orthorhombic chromium arsenide | DFT (PBE) | conventional cell volume (Z = 4) 127.4 Å³ | volume per atom 15.93 Å³
antimony thiophosphate [I-4] | DFT (PBEsol) | conventional cell volume (12 atoms) 275.8 Å³ | volume per atom 22.98 Å³
strontium tetraborate [Pmn2_1] | B3LYP | conventional cell volume 205.7 Å³ | number of atoms in the cell 24 | volume per atom 8.570 Å³
Tm2C2Te [C2/m] | r2SCAN+rVV10 | conventional cell volume 185.8 Å³ | number of atoms in the cell 10
ZrPtSSe3 [P3m1] | SCAN+rVV10 | conventional cell volume 137.5 Å³ | number of formula units Z 1 | volume per atom 22.92 Å³
Al6P3As2Sb [P-4m2] | DFT (PBEsol) | conventional cell volume (Z = 1) 270.4 Å³ | volume per atom 22.53 Å³
Sr2AuAsO6 [C2/m] | hybrid DFT (HSE06) | conventional cell volume 263.3 Å³ | number of formula units Z 2 | volume per atom 13.17 Å³
Y2NiPdAs2 [Pmc21] | MS0 (remark: doubtful) | conventional cell volume (12 atoms) 228.3 Å³